Calculated properties

With DFT-r2SCAN, we obtain for CuCa2Si3 (Fmmm) an ε_1 at 633 nm of 14 and an imaginary part of the dielectric function at 633 nm of 14.
With r²SCAN with HSE06 band edges, we obtain for magnesium in an interstitial position (Mg_i) in monoclinic HfO2 (P2_1/c) (remark: further charges may be stable) an ε(2+/+) − E_v of 4.82 eV and an E_c − ε(2+/+) of 0.87 eV.
With DFT-r2SCAN, we obtain for the (010) surface plane of GaY3O (Cmcm) a WF of 3.19 eV.
Calculations on RhBaKH6 (F-43m) with DFT-r2SCAN yield an elastic stiffness C11 of 56.9 GPa, an elastic stiffness C12 of 20.3 GPa and an elastic stiffness C44 of 16.7 GPa.
Calculations on Sn3V2Se10 (P-3m1) (at 4 GPa) with DFT (LDA) yield a density of electronic states g(E) within roughly 0.4 eV on either side of the Fermi level of 0.433 states/eV per atom, a DOS spin polarization near E_F of 62.24 % and a largest on-site spin moment of 1.234 μB.
Calculations on ordered MnS0.25Te0.75 (R3m) with PBEsol+DMFT (remark: not the ground state) yield a largest persistent d-electron local moment in the paramagnet of 4.843 μB and a maximum short-time (τ = 0) d-shell moment of 4.859 μB.
With r²SCAN with HSE06's shift, we obtain for amorphous Sn47Ga25Zn23In5 oxide (remark: a learned potential made the glass) a theoretical E_g (Tauc) of 2.373 eV and a n at 633 nm of 2.030.
Calculations on C6H15NO4 (C2) with r²SCAN+rVV10 shifted to the HSE06 gap yield a RI at 589 nm (28° from the c axis) of 1.53, a refractive index at 589 nm in a direction 35° from the a axis of 1.57 and an index of refraction along b at a wavelength of 589 nm of 1.58.